formula & space group & theory & result \\
\hline
C14H10Br2Cu2N4 & C2/c & r2SCAN+rVV10 & electrons per atom (filled shells, H 1s) 0.6; band centre from the valence band top (filled shells, H 1s) -7.20 eV; electrons per atom (filled shells, Br 4p) 5.6; band centre from the valence band top (filled shells, Br 4p) -3.22 eV \\
Sc4Ru3Ge & R-3m & DFT-r2SCAN & electrons per atom (filled shells, Ge 4p) 3.2; band centre from the Fermi level (filled shells, Ge 4p) -2.98 eV \\
tetragonal MnPd₁₄Ga & P4/mmm & DFT-r2SCAN & electrons per atom (filled shells, Ga 4p) 2.0; band centre from the Fermi level (filled shells, Ga 4p) -3.93 eV \\
tetragonal PtIrO₄ & I4₁md & DFT-r2SCAN & electrons per atom (filled shells, Pt 5d) 7.6; band centre from the valence band top (filled shells, Pt 5d) -4.91 eV; electrons per atom (filled shells, Ir 5d) 6.7; band centre from the valence band top (filled shells, Ir 5d) -3.86 eV; electrons per atom (filled shells, O 2p) 4.9; band centre from the valence band top (filled shells, O 2p) -5.39 eV \\
Ti2MnCo5B2 & P4/mbm & DFT-r2SCAN & electrons per atom (filled shells, B 2p) 2.8; band centre from the Fermi level (filled shells, B 2p) -4.53 eV \\
hexagonal Hf₆RhTe₂ & P6̄2m & DFT-r2SCAN & electrons per atom (filled shells, Hf 5d) 3.2; band centre from the Fermi level (filled shells, Hf 5d) -2.33 eV; electrons per atom (filled shells, Rh 4d) 8.2; band centre from the Fermi level (filled shells, Rh 4d) -3.63 eV; electrons per atom (filled shells, Te 5s) 1.5; band centre from the Fermi level (filled shells, Te 5s) -13.62 eV \\
tetragonal La₂BiSb₄ & P4̄m2 & r2SCAN+rVV10 & electrons per atom (filled shells, La 5d) 2.2; electrons per atom (filled shells, La 4f) 0.2; band centre from the Fermi level (filled shells, La 4f) -1.68 eV; electrons per atom (filled shells, Bi 6s) 1.9; band centre from the Fermi level (filled shells, Bi 6s) -11.26 eV; electrons per atom (filled shells, Bi 6p) 2.9 \\
hexagonal Ge₂Sb₂Te₅ & - & r2SCAN+rVV10 & electrons per atom (filled shells, Ge 4s) 1.8; band centre from the Fermi level (filled shells, Ge 4s) -7.90 eV; electrons per atom (filled shells, Ge 4p) 2.3; electrons per atom (filled shells, Sb 5s) 1.9; band centre from the Fermi level (filled shells, Sb 5s) -9.60 eV; electrons per atom (filled shells, Sb 5p) 2.8 \\
Ru2PtGa4 & I4/mmm & DFT-r2SCAN & electrons per atom (filled shells, Ga 4p) 2.0; band centre from the Fermi level (filled shells, Ga 4p) -4.58 eV \\
orthorhombic Pd₃Sn₂As & Cmc2₁ & DFT-r2SCAN & electrons per atom (filled shells, Pd 4d) 9.2; band centre from the Fermi level (filled shells, Pd 4d) -3.61 eV; electrons per atom (filled shells, Sn 5s) 1.5; band centre from the Fermi level (filled shells, Sn 5s) -7.37 eV; electrons per atom (filled shells, Sn 5p) 2.4; band centre from the Fermi level (filled shells, Sn 5p) -3.39 eV \\
monoclinic FrK₄F₅ & C2/m & DFT-r2SCAN & electrons per atom (filled shells, K 3p) 6.0; band centre from the valence band top (filled shells, K 3p) -10.10 eV; electrons per atom (filled shells, F 2p) 5.8; band centre from the valence band top (filled shells, F 2p) -0.51 eV \\
tetragonal SrPdCuP₂ & I4̄m2 & DFT-r2SCAN & electrons per atom (filled shells, Pd 4d) 9.3; band centre from the Fermi level (filled shells, Pd 4d) -3.56 eV; electrons per atom (filled shells, Cu 3d) 9.7; band centre from the Fermi level (filled shells, Cu 3d) -3.27 eV; electrons per atom (filled shells, P 3p) 4.0; band centre from the Fermi level (filled shells, P 3p) -4.18 eV \\
monoclinic La₆As₅S & C2/m & r2SCAN+rVV10 & electrons per atom (filled shells, La 5d) 1.9; electrons per atom (filled shells, La 4f) 0.2; band centre from the Fermi level (filled shells, La 4f) -2.00 eV; electrons per atom (filled shells, As 4s) 1.5; band centre from the Fermi level (filled shells, As 4s) -10.22 eV; electrons per atom (filled shells, As 4p) 3.8 \\
tetragonal Sr₃Ag₂Sc₂O₅S₂ & I4/mmm & DFT-r2SCAN & electrons per atom (filled shells, S 3p) 5.1; band centre from the valence band top (filled shells, S 3p) -2.34 eV \\
orthorhombic Ho₆Co₂Al & Immm & DFT-r2SCAN & electrons per atom (filled shells, Ho 5d) 2.1; band centre from the Fermi level (filled shells, Ho 5d) -1.52 eV; electrons per atom (filled shells, Co 3d) 8.0; band centre from the Fermi level (filled shells, Co 3d) -1.63 eV; electrons per atom (filled shells, Al 3p) 2.5; band centre from the Fermi level (filled shells, Al 3p) -1.69 eV \\
tetragonal SrLa₄Se₅ & I4/mmm & r2SCAN+rVV10 & electrons per atom (filled shells, La 5d) 2.1; electrons per atom (filled shells, La 4f) 0.2; band centre from the Fermi level (filled shells, La 4f) -2.32 eV; electrons per atom (filled shells, Se 4p) 4.6; band centre from the Fermi level (filled shells, Se 4p) -4.36 eV \\
triclinic C₈H₁₄Cl₂N₁₀ & P1̄ & r2SCAN+rVV10 & electrons per atom (filled shells, Cl 3p) 5.7; band centre from the valence band top (filled shells, Cl 3p) -1.17 eV \\
monoclinic Ba₃PaPu₂O₉ & C2/m & r2SCAN+U & electrons per atom (filled shells, Pu 6d) 1.4; band centre from the valence band top (filled shells, Pu 6d) -4.90 eV; electrons per atom (filled shells, Pu 5f) 5.0; band centre from the valence band top (filled shells, Pu 5f) -1.77 eV; electrons per atom (filled shells, O 2p) 4.8; band centre from the valence band top (filled shells, O 2p) -4.29 eV \\
hexagonal SrLaGa₄ & P6/mmm & DFT-r2SCAN & electrons per atom (filled shells, Ga 4p) 2.4; band centre from the Fermi level (filled shells, Ga 4p) -2.17 eV \\
triclinic C₁₂H₆O₄·2H₂O & P1̄ & r2SCAN+rVV10 & electrons per atom (filled shells, C 2p) 2.6; band centre from the valence band top (filled shells, C 2p) -4.37 eV; electrons per atom (filled shells, H 1s) 0.5; band centre from the valence band top (filled shells, H 1s) -6.35 eV; electrons per atom (filled shells, O 2p) 4.7; band centre from the valence band top (filled shells, O 2p) -3.90 eV \\
tetragonal FeCo₂Ni₉ & P4/mmm & DFT-r2SCAN & electrons per atom (filled shells, Fe 3d) 6.6; band centre from the Fermi level (filled shells, Fe 3d) -3.81 eV; electrons per atom (filled shells, Co 3d) 7.7; band centre from the Fermi level (filled shells, Co 3d) -3.09 eV; electrons per atom (filled shells, Ni 3d) 8.8; band centre from the Fermi level (filled shells, Ni 3d) -2.51 eV \\
rhombohedral In₁₂SnBi₇ & R3̄ & r2SCAN+rVV10 & electrons per atom (filled shells, Bi 6s) 1.8; band centre from the Fermi level (filled shells, Bi 6s) -10.64 eV; electrons per atom (filled shells, Bi 6p) 3.1; band centre from the Fermi level (filled shells, Bi 6p) -2.53 eV \\
orthorhombic La₃PtSe₂ & Immm & r2SCAN+rVV10 & electrons per atom (filled shells, La 5d) 2.0; band centre from the Fermi level (filled shells, La 5d) -2.83 eV; electrons per atom (filled shells, La 4f) 0.2; band centre from the Fermi level (filled shells, La 4f) -2.72 eV; electrons per atom (filled shells, Pt 5d) 8.8; band centre from the Fermi level (filled shells, Pt 5d) -3.69 eV \\
Y15C19 & P4/mnc & DFT-r2SCAN & electrons per atom (filled shells, Y 4d) 1.8; band centre from the Fermi level (filled shells, Y 4d) -2.97 eV; electrons per atom (filled shells, C 2p) 3.2; band centre from the Fermi level (filled shells, C 2p) -3.69 eV \\